Zn2IBr3 (space group No. 25) by r²SCAN+rVV10 -> formation energy relative to the convex hull 12 meV atom⁻¹, cohesion energy 2.46 eV atom⁻¹, density 4.60 g/cc, energy of formation including the spin-orbit interaction -0.908 eV atom⁻¹
CaNi3Ga2 (space group No. 191) by r2SCAN -> C_abs/V of a small sphere in water (400–700 nm) 26 μm²/μm³, C_abs/V of a small sphere in water (700–1350 nm) 4.2 μm²/μm³
BaCa3S4 (space group No. 123) by r2SCAN -> Hill-averaged shear modulus G_H 34.95 GPa, modulus of elasticity (Hill average) 86.37 GPa, stiffness matrix element C11 97.45 GPa, stiffness matrix element C12 43.85 GPa, stiffness matrix element C13 21.33 GPa
Ba6Ni5O15(10-11) (space group No. 155), terminated by O over BaNi, from the bulk band edges by HSE06 -> valence band maximum below the vacuum level 4.85 eV
Pt2ZnIn (space group I4/mmm) by r2SCAN -> magnitude of the In quadrupole coupling constant 119 MHz, In NQR frequency ν_NQR (highest line) 19.8 MHz
Li2Cu2F5 (space group No. 2) by r²SCAN+U -> theoretical band gap 1.06 eV
Cu2MoO4 (space group No. 70) by r2SCAN -> B 56.3 GPa
SrCuSe2 (space group No. 63), +2.4% isotropic strain within the (001) plane by rVV10 -> N(E) within ~0.2 eV of E_F 0.149 states/eV per atom
Hf2ZrP (space group No. 63) by r2SCAN -> principal EFG component V_zz at the Hf site -3.88 ×10²¹ V/m², Hf-site field-gradient asymmetry parameter 0.50, magnitude of the Hf quadrupole coupling constant 316 MHz, Hf NQR frequency ν_NQR (highest line) 66.0 MHz, principal EFG component V_zz at the Zr site 6.97 ×10²¹ V/m², Zr-site field-gradient asymmetry parameter 0.94
half-Heusler LuNiBi, calculated at 600 K by r2SCAN -> cubic anharmonicity of the forces at classical thermal amplitudes as a percentage of the harmonic term 21, percentage of the inverse lifetime of heat-carrying phonons due to four-phonon collisions 12, percentage of lattice thermal conductivity from wave-like tunnelling 2
Pt5AgSi(001) (space group No. 123), terminated by 2 Pt over Si by r2SCAN -> WF 5.56 eV
Li2Mo3S4 (space group No. 1) by HSE06, with r²SCAN's spin-orbit correction -> theoretical energy gap of the cell's light-absorbing material 2.12 eV
C10H10Cl2O3 (space group No. 4) by r²SCAN with spin–orbit coupling -> spin splitting of the valence band 0.00 meV, spin-splitting energy ΔE (CB) 0.00 meV
La4O4TeS (space group No. 65) by r2SCAN -> formation energy per atom -3.33 eV atom⁻¹
La2Mn3FeSi4 (space group No. 115) by r²SCAN with spin–orbit coupling -> orbital magnetic moment of iron with spins along c 0.029 μ_B, lanthanum orbital moment m_orb for S ∥ a -0.002 μ_B, iron orbital moment m_orb for S ∥ a 0.027 μ_B
Cs2MnSnS4 (space group No. 70) by r²SCAN+rVV10 -> hole effective mass along the b axis 4.1 mₑ, hole effective mass along a 11 mₑ, c-axis hole mass m_h,c 16 mₑ
Pb3As2 (space group R-3m) by r²SCAN+rVV10 -> theoretical band gap 0.00 eV
Cm AlGa3N4(010) [wurtzite (11-20)] deposited on F-43m CuBr(110) by r²SCAN+rVV10 with HSE06 band edges -> VBM of AlGa3N4 relative to CuBr -1.24 eV, CBM of AlGa3N4 relative to CuBr 0.30 eV
BaAg8Te6 (space group R-3) by r²SCAN+rVV10 -> formation energy per atom -0.27 eV atom⁻¹
PdCrSe3 (space group No. 2) by r²SCAN+rVV10 (remark: the magnetic order is undecided) -> maximum atomic magnetic moment μ_max 2.83 μ_B, saturation magnetic polarisation J_s 0.00 T, absolute DOS spin polarization at E_F 0.00 %, energy of the lowest non-ferromagnetic order relative to the ferromagnetic state -4 meV per magnetic atom
ThAgZn (space group P63/mmc) by r2SCAN -> bulk modulus B_0 87 GPa
SrPd9Ge2 (space group No. 141) by r2SCAN -> Sr 4d partial density of states at the Fermi level per eV per Sr atom 0.20, Pd 4d partial density of states at the Fermi level per eV per Pd atom 0.29, Ge 4s partial density of states at the Fermi level per eV per Ge atom 0.12, Ge 4p partial density of states at the Fermi level per eV per Ge atom 0.29
LaMgN3 (space group No. 2) by r2SCAN -> NN N–N separation 1.23 angstrom, distance between the nearest magnesium and nitrogen atoms 2.18 angstrom, distance between the nearest lanthanum and nitrogen atoms 2.42 angstrom
Sr6RhGa2 (space group No. 189) by r2SCAN -> energy width ΔE of the hyperbolic window 0.00 eV, mean imaginary part of the interband dielectric function from 800 to 2500 nm 30
Sb_Si at the IrSi(001)/Si(111) interface, 1.3 × 10¹⁴ atoms per square centimeter by HSE06 (remark: the contact is strongly strained; an idealized interface; the same calculation in r2SCAN failed its lab check) -> relative energy E_rel on an interior Si lattice site (main interface site taken as zero) 1.00 eV, solute energy relative to the main interface site (Si site, third atomic layer on the Si side) 0.48 eV, E(Si site, 1st atomic layer of Si) − E(main interface site) 0.00 eV, ΔE (substituting for Si in bulk IrSi, relative to the main interface site) 0.40 eV
NaLiNb2Se4 (space group No. 164), calculated at 600 K by r2SCAN -> median MFP of heat-carrying phonons 12 nm, median group speed of heat-conducting phonon modes 2.4 km s⁻¹, median relaxation time τ of the heat carriers 5.5 ps
BiScCr2O6 (space group No. 146) by r²SCAN+U -> P_s 70.6 μC cm⁻², upper-bound estimate of the polarization reversal barrier E_b 57.7 meV atom⁻¹, upper bound on the polar well depth 57.7 meV atom⁻¹, upper bound on the theoretical polarization switching field 18.1 MV/cm, excess energy of the non-polar reference phase over the polar crystal 57.7 meV atom⁻¹
ZrNi2Si2 (space group No. 139), Co_{Si} center, 1 out of 10 by PBEsol -> ΔE_sub 2.19 eV
Bi2Se3 (space group R-3m), (0001) surface by r²SCAN+rVV10 -> valence band maximum below the vacuum level 5.89 eV
Pnma GeS(001) on Cmc21 Si2N2O(110) by r²SCAN+rVV10 -> work of separation W_sep 0.974 J m-2, shortest interatomic distance across the interface 1.84 angstrom, interface dipole potential -0.869 eV
CdBe2Se3 (space group Fdd2), Li on Be's site, site 8a at 0 0 0.5 by r²SCAN with HSE06 band edges (remark: further charges may be stable) -> no. of unpaired e⁻ (charge 0) 1, no. of unpaired e⁻ (charge -1) 0.00
AgCoCr4Se8 (space group No. 216), calculated at 300 K by r2SCAN (remark: metallic, and in good metals electrons carry most of the heat; the lattice part leaves out scattering by electrons, so may be too high) -> lattice heat conductivity 6.0 W/(m K), κ_L (isotopically pure) 6.1 W/(m K), lattice thermal conductivity at a grain size of 100 nm 2.8 W/(m K), thermal diffusivity α (lattice only) 3.2 mm²/s, isochoric volumetric heat capacity 1.85 MJ/(m³ K), heat-capacity-weighted anharmonic phonon linewidth as a percentage of frequency 0.84